Simulation summary

* F-43m CuBr(110) on C2/m Ga2O3(100): r²SCAN+rVV10 work of separation 0.22 J/m², shortest distance across 1.98 Å, interface dipole 0.34 eV
* I4/mmm Bi2O2Se(103) on F-43m ZnTe(110): r²SCAN+rVV10 work of separation 0.54 J/m², shortest distance across 1.94 Å
* tetragonal Sr4As2O(110)/tetragonal copper indium diselenide (101) interface: r²SCAN+rVV10 work of separation 1.04 J/m², shortest distance across 2.57 Å, interface dipole -2.84 eV
* cubic niobium monoxide (110)/tetragonal copper gallium diselenide (101) interface: r²SCAN+rVV10 (remark: this method failed a lab check: work of separation) work of separation 1.60 J/m²
* cubic argon(111)/cubic ceria(111) interface: r²SCAN+rVV10 work of separation 0.177 J/m², shortest distance across 3.61 Å, interface dipole -0.328 eV
* cubic YMg(111)/hexagonal Ti2AlN(0001) interface: r²SCAN+rVV10 work of separation 2.61 J/m², shortest distance across 2.74 Å, contact potential -1.36 eV
* Pnma Ni2Si(001) on Pm-3m Cu3Au(100): r²SCAN+rVV10 work of separation 3.60 J/m², shortest distance across 2.26 Å, contact potential 0.14 eV
* rhombohedral RbSmO2(0001)/cubic sodium bromide (100) interface: r²SCAN+rVV10 work of separation 0.12 J/m², shortest distance across 3.82 Å, interface dipole -0.27 eV
* palladium monosilicide (011)–ruthenium(0001) interface: r²SCAN+rVV10 (remark: this method failed its lab check) work of separation 3.82 J/m², work of adhesion (at most twice the metal's surface energy) 3.82 J/m², contact angle 80 degrees
* tetragonal iron palladium (100)/orthorhombic Pd3S(001) interface: r²SCAN+rVV10 work of separation 3.48 J/m², shortest distance across 2.52 Å, contact potential -0.471 eV
* CuAu(101) on Y2O3(110) (bixbyite structure): r²SCAN+rVV10 (remark: this method failed a lab check: a work of adhesion's change between two substrates) work of separation 1.09 J/m², work of adhesion (at most twice the metal's surface energy) 1.09 J/m², contact angle 103 degrees
* trigonal nickel ditelluride (0001)/tetragonal barium titanate (100) interface: r²SCAN+rVV10 (remark: this method failed a lab check: work of separation) work of separation 0.454 J/m²